Computed values

V9Cr3Cu3Ga4SiC4 (R3) by r²SCAN => volume of the conventional unit cell (hexagonal axes) 830.9 Å³, number of atoms in the cell 72
monoclinic Cs4Sn2Te7 (C2) by r²SCAN+rVV10 => volume of the conventional unit cell (Z = 2) 1204 Å³
V4Cr3 (R-3m) by r²SCAN => volume of the conventional unit cell (hexagonal axes) 265.2 Å³, number of atoms in the cell 21
monoclinic InN4Sc2Y (P2/m) by r²SCAN => volume of the conventional unit cell (8 atoms) 100.6 Å³, volume per atom 12.58 Å³
InGa4AlAs6 (P3m1) by PET-MAD-S 1.6 (machine-learned potential) => volume of the conventional unit cell (Z = 1) 285.3 Å³, volume per atom 23.78 Å³
orthorhombic Be2C3 (Pnnm) by GGA-PBEsol => volume of the conventional unit cell 80.72 Å³, number of formula units Z 2
trigonal Cs2O11Ta4 (P3m1) by GGA-PBEsol => volume of the conventional unit cell (Z = 1) 251.3 Å³
tetragonal In2Nb5V (I4/mmm) by r²SCAN+SOC => volume of the conventional unit cell 292.6 Å³, number of atoms in the cell 16
MnCo2In3 (P4/mmm) by SevenNet-l3i5 (machine-learned potential) (remark: doubtful: it relaxed to a cell whose proportions differ from the given one's by over 8%) => volume of the conventional unit cell (Z = 1) 97.05 Å³
PdTeI2 (P21/m) by rev-vdW-DF2 => volume of the conventional unit cell 245.4 Å³, number of atoms in the cell 8
monoclinic CTiZr (C2/m) by r²SCAN => volume of the conventional unit cell 182.9 Å³, number of atoms in the cell 12
tetragonal RuTa7 (I4/mmm) by PET-OMat-S (machine-learned potential) => volume of the conventional unit cell (Z = 2) 281.6 Å³, volume per atom 17.60 Å³
trigonal Au2InPt2SnTh2 (P-3m1) by GGA-PBEsol => volume of the conventional unit cell 174.4 Å³, number of atoms in the cell 8, volume per atom 21.80 Å³
MgNiO2 (R-3m) by r²SCAN+U => volume of the conventional unit cell (hexagonal axes) 110.5 Å³, number of formula units Z 3
rhombohedral AgAsSe2 (R-3m) by PET-OMat-S (machine-learned potential) => volume of the conventional unit cell (hexagonal axes) 262.1 Å³, number of formula units Z 3, volume per atom 21.84 Å³
hexagonal ordered Ta0.5Nb0.5C (P-6m2) by LDA => volume of the conventional unit cell (4 atoms) 44.53 Å³
tetragonal MoPdVW (P4/nmm) by PET-OMat-S (machine-learned potential) => volume of the conventional unit cell (8 atoms) 121.8 Å³
monoclinic Au3SbSn5 (P2/m) by r²SCAN => volume of the conventional unit cell (Z = 2) 459.9 Å³, volume per atom 25.55 Å³
Cs2SrThO4 (P2/m) by r²SCAN => volume of the conventional unit cell (Z = 1) 168.1 Å³, volume per atom 21.01 Å³
hexagonal LiO (P63/mmc) by rev-vdW-DF2 => volume of the conventional unit cell (8 atoms) 65.55 Å³, volume per atom 8.194 Å³
orthorhombic Ba2CuS3 (Immm) by HSE12 => volume of the conventional unit cell 321.6 Å³, number of atoms in the cell 12
trigonal CuGa4 (P3121) by r²SCAN+rVV10 => volume of the conventional unit cell (Z = 3) 246.5 Å³
tetragonal CoIrSi4 (P4/mmm) by PET-OMat-S (machine-learned potential) => volume of the conventional unit cell 85.29 Å³, number of atoms in the cell 6, volume per atom 14.22 Å³
tetragonal Br4LiMnNa (I-4) by GGA-PBEsol => volume of the conventional unit cell (14 atoms) 442.5 Å³
Sc2PdPtZn (Cm) by MACE-MPA-0 (machine-learned potential) => volume of the conventional unit cell (10 atoms) 183.8 Å³
monoclinic Al2AsB2PSb2 (C2) by HSE => volume of the conventional unit cell (16 atoms) 316.2 Å³
hexagonal Ge2PdPtZr2 (P-6m2) by GGA-PBEsol => volume of the conventional unit cell 101.1 Å³, number of formula units Z 1
tetragonal AlAu4 (I4/m) by GGA-PBE => volume of the conventional unit cell 174.0 Å³, number of atoms in the cell 10
In4Al3As2Sb5 (R3m) by r²SCAN => volume of the conventional unit cell (hexagonal axes, 42 atoms) 1291 Å³
CsKSe (R-3m) by r²SCAN+D4 => volume of the conventional unit cell (hexagonal axes) 782.8 Å³, number of formula units Z 6
GeSi13 (R3m) by r²SCAN => volume of the conventional unit cell (hexagonal axes) 853.7 Å³, number of formula units Z 3, volume per atom 20.33 Å³
tetragonal AuNPdSr2 (P4/mmm) by LDA => volume of the conventional unit cell 104.0 Å³, number of formula units Z 1